First-principles data

When a film of SiC(110) (F-43m) on monoclinic ZrS3(001), coincidence cell 2 is calculated with r2SCAN+rVV10, the work of separation per unit area is 0.433 J/m2, the minimum distance across the interface d_min is 1.90 Å and the interface dipole potential step ΔV is 0.0741 eV.
We ran r²SCAN on In3Ga8Al3 [Immm, #71] and found that its spectral reflectance R(λ) at 450 nm is 87 %, its spectral reflectance R(λ) at 550 nm is 87 %, its spectral reflectance R(λ) at 633 nm is 87 % and its spectral reflectance R(λ) at 650 nm is 87 %.
We ran PBEsol on Ba2CdO3 [C2/c, #15] and found that its minimum optical phonon frequency ω_min at the Γ point (imaginary modes negative) is 45.42 cm-1, its average electronic part of the relative permittivity is 4.620 and its mean long-wavelength refractive index is 2.149.
We ran r2SCAN0 on Y8Al7RhO24 [P-1, #2] and found that its density is 5.65 g/cc and its signed distance to the hull of all other phases (positive above) is 8 meV per atom.
When HfSi3C4 [P-4m2, #115] is calculated with M08-SO, the calculated band gap is 3.97 eV.
When C18H12F4I2N2 [P-1, #2] is calculated with r2SCAN+rVV10 shifted to the HSE06 gap, the refractive index at 589 nm in a direction 43° from the a axis is 1.57, the n (λ = 589 nm, E at 49° to c) is 1.87 and the refractive index at 589 nm in a direction 47° from the a axis is 2.13.
We ran r2SCAN with HSE06 band edges on fluorine on the oxygen site (F_O) in monoclinic tungsten(VI) oxide [P2_1/c, #14] (atomic position 4e: 0.02, 0.24, 0.74) (remark: further charges may be stable) and found that its transition level ε(+/0) measured from the VBM is 2.90 eV and its donor ionization energy (+/0) is 0.00 eV.
When magnesium on the sodium site (Mg_Na) in ordered Rb0.5Na0.5ZnP [P-3m1, #164] is calculated with HSE06 (remark: further charges may be stable), the transition level ε(+/0) measured from the VBM is 1.59 eV and the donor ionization energy (+/0) is 0.02 eV.
When Cs2LiAuCl6 [I4/mmm, #139] is calculated with r2SCAN+rVV10, the V/N is 27.8 A^3/atom.
We ran r²SCAN on Mg3IrPd2Sn3 [P-62m, #189] and found that its formation energy from the elements is -0.42 eV per atom.
We ran TASK on Cd7Ga3Sb3S7 [Pmm2, #25] and found that its calculated offset of the lowest direct gap above the band gap from the TASK meta-GGA is 0.00 eV.
When a native oxygen interstitial (O_i) in BaGa2Ge2O8 [P2_1/c, #14] (at the allowed chemical potentials that minimize its formation energy) is calculated with r2SCAN with HSE06 band edges, the formation energy (charge +2, Fermi level at VBM) is 0.78 eV, the formation energy (charge +1, Fermi level at VBM) is 1.39 eV, the formation energy (charge 0, Fermi level at VBM) is 2.64 eV, the formation energy (charge -1, Fermi level at VBM) is 5.58 eV and the formation energy (charge -2, Fermi level at VBM) is 9.03 eV.
We ran HSE06 on InCrF4 [C2/m, #12] and found that its calculated lowest direct bandgap is 2.24 eV.
When a germanium vacancy (V_Ge) in SrMgGe [Pnma, #62] (at the allowed chemical potentials that minimize its formation energy) is calculated with r2SCAN with HSE06 band edges, the formation energy (charge +2, Fermi level at VBM) is 0.98 eV, the formation energy (charge +1, Fermi level at VBM) is 1.09 eV and the formation energy (charge 0, Fermi level at VBM) is 1.42 eV.
We ran r²SCAN on Ba2Fe3IrAs4 [P2, #3] and found that its formation energy from the elements is -0.65 eV per atom.
When ScMgAu4 [C2/m, #12] is calculated with r²SCAN, the PDOS(E_F) of scandium 3d orbitals per eV per atom of Sc is 0.83 and the PDOS(E_F) of gold 5d orbitals per eV per atom of Au is 0.047.
When Y3Zn8In [R3m] is calculated with r²SCAN, the unscreened Drude plasma energy is 3.55 eV, the minimum Drude plasma frequency over polarization directions is 2.56 eV, the position of the lowest plasmon resonance is 12.97 eV, the −ε_1/ε_2 at 633 nm is 0.72, the solar absorptance of an opaque sample is 30 % and the visible light transmittance of a 10 nm film is 22 %.
We ran r²SCAN on Ca2MgIn [Fm-3m, #225] and found that its number of electrons in occupied 5s states per In atom is 1.6, its occupied In 5s band center relative to the Fermi level is -5.28 eV, its number of electrons in occupied 5p states per In atom is 3.7 and its occupied In 5p band center relative to the Fermi level is -1.34 eV.
When SnV4Se8 [F-43m, #216] is calculated with r²SCAN, the formation energy from the elements is -0.86 eV per atom.
We ran r2SCAN+rVV10 on Rb2LiInBi2 [Ibam, #72] and found that its number of electrons in occupied 4p states per Rb atom is 6.0, its Rb 4p-band center vs. VBM (occupied states) is -12.30 eV, its number of electrons in occupied 5s states per In atom is 1.2, its In 5s-band center vs. VBM (occupied states) is -5.42 eV, its number of electrons in occupied 5p states per In atom is 1.9 and its number of electrons in occupied 6s states per Bi atom is 1.7.
We ran r²SCAN on ordered In0.5Al1.5O3 [R-3, #148] and found that its net magnetic moment μ is 0.00 Bohr magnetons per atom.
We ran r²SCAN on Mg3Ga2Sn [P4/mmm, #123] and found that its PDOS(E_F) of gallium 4s orbitals per eV per atom of Ga is 0.099, its PDOS(E_F) of gallium 4p orbitals per eV per atom of Ga is 0.45, its PDOS(E_F) of tin 5s orbitals per eV per atom of Sn is 0.075 and its PDOS(E_F) of tin 5p orbitals per eV per atom of Sn is 0.38.
We ran r²SCAN on orthorhombic dichromium boride and found that its mean atoms-in-molecules (AIM) charge on Cr is 0.56 e and its mean atoms-in-molecules (AIM) charge on B is -1.11 e.
When Y5BTe4 [I4, #79] is calculated with r2SCAN+rVV10, the nearest-neighbour Y–B distance is 2.57 Å and the nearest-neighbour Y–Te distance is 3.05 Å.